First-principles data

Crystal; Symmetry; Theory; Maximum zone-centre phonon frequency ω_max of the modelled cell [cm^-1]
wurtzite cadmium telluride; P63mc; GGA-PBEsol; 153.4